DFT results

Nb2BN (Cmcm, no. 63) was studied in r²SCAN, from the optical spectrum, where its plasma energy of the free electrons equals 4.80 eV.
Li3Sb (Fm-3m) was studied in GW (G₀W₀@LDA), where its calculated band gap equals 1.4 eV. Experimentally, it has a band gap of 1.25 eV (β).
Within PBEsol, lithium zinc phosphide (P63mc, no. 186) is found to have a formation energy of -0.5 eV per atom.
Within r²SCAN+D3(BJ), a sheet of As (Cmce) (1 layer) is found to have a cleavage energy of 0.5 J/m².
Within HSE06, Li2CN2 (Fdd2) is found to have a bulk modulus in HSE06 of 47 GPa, a shear modulus in HSE06 of 17 GPa and a Young's modulus in HSE06 of 46 GPa.
Within PBEsol, ordered Sc0.5In0.5N (P4/mmm, no. 123) (remark: doubtful) is found to have a static dielectric constant of 63.
Within r²SCAN, Lu2YO3F3 (P-3m1, no. 164) is found to have an electronic permittivity by r2SCAN of 3.28.
lithium molybdate (I-42m, no. 121) was studied in r²SCAN (remark: without LO-TO splitting), where its highest zone-center phonon equals 909 cm⁻¹.
BaSb2O4 (Pccn, no. 56) was studied in r²SCAN+rVV10, where its formation energy equals -2.0 eV per atom.
Within PW91, a (11-20) film of ordered Ga0.6Al0.4Sb (~9 Å thick ({110} of the parent cubic lattice)) is found to have an electron affinity of 3.8 eV.
Within GFN1-xTB (tight binding), AlGa3As2P2 (Cmm2) is found to have an energy of mixing from AlGa3P4 and AlGa3As4 in the P-43m structure of -22.75 meV/atom.
orthorhombic silicon disulfide (ε_biax = +2.4% in the (100) plane) was studied in PBE+D3(BJ), where its bulk modulus equals 15 GPa.
Within r²SCAN, copper(II) sulfide (F-43m, no. 216) (wavelength: 1240, thickness: 200) is found to have a contrast of the reflectance between polarisations at 1240 nm of 0 points.
Within r²SCAN, Ag2CuF4 (C2/m, no. 12) is found to have a formation energy of -1.4 eV per atom.
Rb2PdAs2 (Cmcm, no. 63) was studied in r²SCAN, of the electrons alone, at long wavelengths, where its birefringence equals 0.620 and its refractive index equals 2.626.
PbSi2Ge3 (I-4m2, no. 119) was studied in PBE, where its lowest optical phonon at the zone centre (negative if imaginary) equals 43.91 cm⁻¹.